According to DFT (r2SCAN), HfZrFe<sub>4</sub> in F-43m, No. 216 has a bulk modulus B of 144 GPa. According to EAM (force field), NiAl<sub>7</sub> in C2/m, No. 12 has a lowest Γ-point phonon frequency excluding acoustic modes (imaginary reported as negative) of 116.9 1/cm. According to DFT (r2SCAN), La<sub>2</sub>Ag<sub>3</sub>Ga in Imm2, No. 44 has a plasma frequency of 3.21 eV, a square root of the mean-square Fermi velocity of 3.94 ×10⁵ m/s, a product of electrical resistivity ρ and carrier mean free path λ of 19.9 ×10⁻¹⁶ Ω m², a min. plasma freq. of 2.58 eV, a largest principal plasma frequency of 3.66 eV and a ρλ product along the best axis of 15.3 ×10⁻¹⁶ Ω m². At the DFT (r2SCAN) level, YSc<sub>2</sub>Au<sub>4</sub>Si<sub>4</sub> in Immm, No. 71 shows a plasma frequency of 2.74 eV, a square root of the mean-square Fermi velocity of 4.94 ×10⁵ m/s, a product of electrical resistivity ρ and carrier mean free path λ of 35.6 ×10⁻¹⁶ Ω m², a min. plasma freq. of 1.93 eV, a largest principal plasma frequency of 3.65 eV and a ρλ product along the best axis of 22.6 ×10⁻¹⁶ Ω m². At the DFT (r2SCAN) level, KSrBO<sub>3</sub> in P6<sub>3</sub>/mmc, No. 194 shows a ΔE(VB1–VB2) of 0.00 eV. At the DFT-PBEsol level, MnSe2 in P63/mmc (remark: not the ground state) shows an electron spin polarization in an energy window around E<sub>F</sub> of 6.72 % and a maximum spin magnetic moment on a single atom of 3.435 Bohr magnetons. In the lab, MnSe2 (pyrite, Pa-3) shows an ordered moment of 5 μB (for Mn). According to r²SCAN with HSE06 band edges, V<sub>O</sub> in YBi(PO<sub>4</sub>)<sub>2</sub> in I-4m2, No. 119 (site 8i at 0.32 0 0.1) (remark: further charges may be stable) has a PL FWHM (300 K, hole capture, initial charge -1) of 0.72 eV. According to PET-MAD-S 1.6 (machine-learned potential), InAl4BN6 in Cm has a lowest Γ-point phonon frequency excluding acoustic modes (imaginary reported as negative) of -280.5 1/cm. According to r²SCAN+rVV10, LaGaTe<sub>2</sub> in Cmcm, No. 63 has a calculated density of 5.87 g/cm3, an energy relative to the most stable decomposition products of 50 meV per atom, an atomization energy per atom of 4.30 eV/atom and a density of states at the Fermi level of 0.08 per eV per atom. At the r²SCAN+rVV10 level, V<sub>5</sub>Cr in P6<sub>3</sub>/mmc, No. 194 shows an enthalpy of formation of 0.09 eV/atom. According to HSE06 + SOC, mobile electrons in Ca<sub>2</sub>ZnGe<sub>2</sub>O<sub>7</sub> in P-42<sub>1</sub>m, No. 113 has a Seebeck coefficient α for a doping density of 1e+18/cm³ at 300 K of -381 μV/K, a Seebeck coefficient α for a doping density of 1e+19/cm³ at 300 K of -193 μV/K and a Seebeck coefficient α for a doping density of 1e+20/cm³ at 300 K of -58 μV/K. At the r²SCAN+rVV10 level, a (2 1 0)-oriented surface of Mg<sub>3</sub>ZnSe<sub>4</sub> in Pmn2<sub>1</sub>, No. 31 shows a surface energy per unit area of 0.56 J m⁻². At the r²SCAN with HSE06 band edges level, V<sub>S</sub> in Cu<sub>2</sub>ZnSiSe<sub>2</sub>S<sub>2</sub> in C2, No. 5 (remark: further charges may be stable) shows a N<sub>unpaired</sub> (q = 0) of 0.00, a N<sub>unpaired</sub> (q = -1) of 1 and a N<sub>unpaired</sub> (q = -2) of 0.00. At the DFT (r2SCAN) level, Sr<sub>6</sub>Pt(CN<sub>2</sub>)<sub>2</sub>N<sub>3</sub> in P2<sub>1</sub>2<sub>1</sub>2, No. 18 shows a bulk modulus B of 64 GPa. At the DFT (r2SCAN) level, Fe2Al3 in P-3m1 (remark: not the ground state) shows a magnetic moment per atom of 0.85 Bohr magnetons per atom. According to DFT-PBEsol, Nb<sub>2</sub>Co<sub>2</sub>SiGe in Pmc2<sub>1</sub>, No. 26 (4 + 4 superlattice) has a mean atomic volume of 13.4 Å3/atom.